Task: estimate the r2SCAN+rVV10 result for tin disulfide (R3̄m, #166) (at 300 K).
Answer: frequency below which heat is carried (50%) 65 cm-1 and frequency below which heat is carried (90%) 137 cm-1

Task: estimate the r2SCAN+rVV10 result for SrHgI2 (R-3m).
Answer: electron mass (in the ab plane) 0.59 m_e

Q: What does r²SCAN give for Hf₅TaCo₆ (Immm, #71)?
A: The magnetisation is 0.42 T and the spin polarisation at Fermi level is 68 %.

Task: estimate the r2SCAN+SOC result for conduction-band electrons in K₂BaMo₂O₈ (R3̄m, #166).
Answer: Seebeck coefficient at 600 K (doping 1e+18 per cm³) -795 μV/K, Seebeck coefficient at 600 K (doping 1e+19 per cm³) -597 μV/K, Seebeck coefficient at 600 K (doping 1e+20 per cm³) -399 μV/K and Seebeck coefficient at 600 K (doping 1e+21 per cm³) -204 μV/K

Q: What does r²SCAN give for SrAgGa2 (R-3m)?
A: The mean Bader charge (Sr) is 1.38 e, the mean Bader charge (Ag) is -0.60 e and the mean Bader charge (Ga) is -0.39 e.

Q: What does r²SCAN give for BaTi(AsO₄)₂ (C2/m, #12)?
A: The shear modulus is 40.3 GPa, the Young's modulus is 98.4 GPa, the Poisson ratio is 0.22, the density is 4.33 g/cm³, the hydrostatic bulk modulus is 49.3 GPa and the universal anisotropy index is 0.99.

Q: What does r²SCAN give for Nb₃Fe₇CoAl (P3m1, #156)?
A: The mean Bader basin volume (Nb) is 14.9 Å³, the mean Bader basin volume (Fe) is 13.0 Å³, the mean Bader basin volume (Co) is 13.8 Å³ and the mean Bader basin volume (Al) is 10.8 Å³.

Task: estimate the r²SCAN result for IrPtGe₂ (Pmc2₁, #26).
Answer: energy of formation -0.46 eV per atom

Task: estimate the PBEsol result for the (112̄0) surface plane of InSbO₃ (R3m, #160) (8.9 Å film).
Answer: mean distance to the nearest neighbour 2.006 Å, distance between the film's outermost nuclei 8.544 Å and shortest distance between two atoms 1.943 Å

Q: What does r²SCAN give for Ta3As (I-4)?
A: The mean interband ε2 from 800 to 2500 nm is 49.

Q: What does r²SCAN give for Rb₂CaZn₂O₄ (C2/m, #12)?
A: The mean electron mass is 0.37 electron masses.

Q: What does r2SCAN+rVV10 and r2SCAN give for BaAu₂SnSeS₃ (P1, #1) (remark: signs depend on the cell's orientation)?
A: The piezoelectric stress coefficient (e31) is 0.00 C/m², the piezoelectric stress coefficient (e32) is 0.00 C/m², the piezoelectric stress coefficient (e33) is -0.01 C/m², the piezoelectric stress coefficient (e34) is 0.02 C/m², the piezoelectric stress coefficient (e35) is -0.01 C/m² and the piezoelectric stress coefficient (e36) is 0.03 C/m².

Task: estimate the r²SCAN result for Ti₃TaFe₂ (P4/mmm, #123) (remark: metallic, and in good metals electrons carry most of the heat).
Answer: bulk over shear modulus 1.66, longitudinal sound speed 5.06 km/s, transverse sound speed 2.92 km/s, mean sound speed 3.24 km/s, Debye temperature 396 K and minimum lattice thermal conductivity 1.0 W/(m K)

Q: What does r2SCAN+rVV10 give for chlorine (Cmce, #64)?
A: The bulk over shear modulus is 1.83, the longitudinal sound speed is 3.03 km/s, the transverse sound speed is 1.71 km/s, the mean sound speed is 1.90 km/s, the Debye temperature is 192 K and the minimum lattice thermal conductivity is 0.41 W/(m K).
Experimentally, Cl (Cmce) has a Debye temperature of 115 K (solid, calorimetric, fit at T near theta/2).

Q: What does r2SCAN with HSE06 band edges give for a film of Y₃Si₅ on Si(110), with interfacial F (remark: this method failed its lab check)?
A: The electron barrier is 0.37 eV and the hole barrier is 0.75 eV.

Q: What does r2SCAN+rVV10 with HSE06 band edges give for H at an interstitial site in ordered Mg₀.₅Zn₀.₅Se (Cm, #8)?
A: The transition level above valence band (+1/-1) is 1.63 eV and the transition level below conduction band (+1/-1) is 1.37 eV.

Task: estimate the PET-OMat-S (machine-learned potential) result for Mg₄Be₃S₆Se (R3m, #160).
Answer: bulk modulus 63 GPa

Q: What does r2SCAN with HSE06 band edges give for MgZrN₂ (R3̄m, #166)?
A: The p type limit above valence band is 1.40 eV and the n type limit below conduction band is -0.15 eV.

Task: estimate the N12 result for BaSrAg₂Se₃ (Cm, #8).
Answer: calculated band gap 0.96 eV

Q: What does r2SCAN+rVV10 give for ZrSe3 (P21/m)?
A: The barrier to sliding is 2.55 meV/Å² and the barrier to sliding, at the harder gap if there are two is 2.55 meV/Å².

Task: estimate the r2SCAN+rVV10 result for TlSbO₃ (P6₃22, #182).
Answer: energy above hull 0.0 meV/atom, cohesive energy 4.17 eV/atom, density 7.22 g/cm³ and formation energy with spin-orbit coupling -1.389 eV/atom

Task: estimate the r2SCAN+U+rVV10 result for CoBr2·6H2O (C2/m).
Answer: electrons per atom (filled shells, Co 3d) 7.2, band centre from the valence band top (filled shells, Co 3d) -2.30 eV, electrons per atom (filled shells, O 2p) 5.0, band centre from the valence band top (filled shells, O 2p) -4.77 eV, electrons per atom (filled shells, H 1s) 0.4 and band centre from the valence band top (filled shells, H 1s) -7.50 eV

Q: What does r²SCAN give for Ir₅Pt (Cmmm, #65)?
A: The calculated band gap is 0.00 eV.

Q: What does r²SCAN give for AgAlSiO₄ (R3c, #161)?
A: The field gradient Vzz (Si) is -1.29 ×10²¹ V/m² and the field gradient's asymmetry (Si) is 0.29.